[r2SCAN] Sr4Nb3O10 (I4/mmm): lightness in the CIE L*a*b* color space = 38, color coordinate a* = 63, b* = 27, chroma C* = 68
[r2SCAN] CaIn4 (C2/m): lightness in the CIE L*a*b* color space = 86, color coordinate a* = 0.00, b* = -2, chroma C* = 2
[r2SCAN] Ca3AgAl3Sn2 (P-62m): lightness in the CIE L*a*b* color space = 81, color coordinate a* = 2, b* = 3, chroma C* = 3
[r2SCAN] LaMg7Ni5 (Imm2): lightness in the CIE L*a*b* color space = 79, color coordinate a* = 3, b* = 0.00, chroma C* = 3
[r2SCAN] LaScCu2Ga2 (P-3m1): lightness in the CIE L*a*b* color space = 73, color coordinate a* = 4, b* = -1, chroma C* = 4
[r2SCAN] Mg3Ru (Pmmn): lightness in the CIE L*a*b* color space = 79, color coordinate a* = -1, b* = 6, chroma C* = 6
[r2SCAN+rVV10] GeS (germanium monosulfide) (Amm2): lightness in the CIE L*a*b* color space = 71, color coordinate a* = 1, b* = -3, chroma C* = 3
[r2SCAN] Sc2ZnB2 (Cmmm): lightness in the CIE L*a*b* color space = 68, color coordinate a* = -4, b* = -5, chroma C* = 6
[r2SCAN+rVV10] ordered SrSnAs0.5P0.5 (P4mm): lightness in the CIE L*a*b* color space = 71, color coordinate a* = -2, b* = 12, chroma C* = 12
[r2SCAN] Cu5Zn7Ga (Imm2): lightness in the CIE L*a*b* color space = 92, color coordinate a* = -1, b* = 2, chroma C* = 2
[r2SCAN] BaSr4In2 (R-3m): lightness in the CIE L*a*b* color space = 76, color coordinate a* = -4, b* = 12, chroma C* = 13
[r2SCAN] Cu2SbSe4 (P-42m): lightness in the CIE L*a*b* color space = 55, color coordinate a* = 4, b* = -2, chroma C* = 5